DFT results

We ran DFT (PBEsol) on Fe5Ga2Si [I4/mmm] and found that its energy of formation is -0.28 eV per atom.

We ran DFT (r2SCAN) on HfTa₂Nb₅ [R3̄m, rhombohedral] and found that its energy of formation is 0.03 eV per atom.

When Li₃CrH₆ [C2/m, monoclinic] is calculated with GAM, the energy of formation is -0.05 eV per atom.

When Al₃MoRu₂ [P4/mmm, tetragonal] is calculated with SevenNet-0 (machine-learned potential), the energy of formation is -0.54 eV per atom.

We ran r2SCAN+rVV10 on Hf4Fe3Zn [P4/mmm] and found that its energy of formation is -0.15 eV per atom.

We ran PET-OMAD-S (machine-learned potential) on TiB [Cmcm, orthorhombic] and found that its energy of formation is -0.89 eV per atom. When TiB (Pnma) is measured, the formation enthalpy is -160 kJ/mol, or -0.829 eV/atom (298 K).

We ran DFT (r2SCAN) on Ti₂V₄Ga₃N₃ [C2/c, monoclinic] and found that its energy of formation is -1.03 eV per atom.

We ran DFT (r2SCAN) on La₄O [Pm3̄m, cubic] and found that its energy of formation is -1.20 eV per atom.

When Fe3Co [P2/m] is calculated with RPA@PBEsol (remark: doubtful: it includes the strain energy of another functional's geometry), the energy of formation is -0.07 eV per atom.

We ran DFT (PBEsol) on TaW3Mo2 [Cmm2] and found that its energy of formation is -0.05 eV per atom.

We ran DFT (r2SCAN) on ThRuAsN [P4/nmm, tetragonal] and found that its energy of formation is -1.34 eV per atom.

When ZnAl5 [Cmmm] is calculated with DFT (r2SCAN), the energy of formation is 0.03 eV per atom.

We ran r2SCAN+rVV10 on WS4 [Ibam] and found that its energy of formation is -0.20 eV per atom.

We ran DFT (r2SCAN) on ScNbRu [Pmmm, orthorhombic] and found that its energy of formation is -0.31 eV per atom.

We ran DFT (r2SCAN) on Sc2CoCuSn2 [P3m1] and found that its energy of formation is -0.50 eV per atom.

We ran DFT (r2SCAN) on Y₂HfN₃ [P3̄m1, trigonal] and found that its energy of formation is -1.97 eV per atom.

We ran DFT (r2SCAN) on HfZr₂TiN [P4/mmm, tetragonal] and found that its energy of formation is -0.78 eV per atom.

We ran DFT (LDA) on FePtPdNi₅ [P4/mmm, tetragonal] and found that its energy of formation is -0.02 eV per atom.

We ran r2SCAN+D3 on EuIrGe3 [I4mm] and found that its energy of formation is -0.66 eV per atom.

When Rb₂MnFeCl₆ [Immm, orthorhombic] is calculated with r2SCAN+U+rVV10, the energy of formation is -1.80 eV per atom.

When MnFePtNi₃ [Pmmm, orthorhombic] (superlattice with a 2 + 2 repeat) is calculated with DFT (PBEsol), the energy of formation is -0.01 eV per atom.

We ran DFT (r2SCAN) on Sc₅Tc₂O₁₂ [C2/m, monoclinic] and found that its energy of formation is -3.07 eV per atom.

When Y₆TaO₁₂ [R3̄, rhombohedral] is calculated with DFT (r2SCAN), the energy of formation is -3.65 eV per atom.

We ran DFT (r2SCAN) on VCr₃ [Fm3̄m, cubic] and found that its energy of formation is 0.04 eV per atom.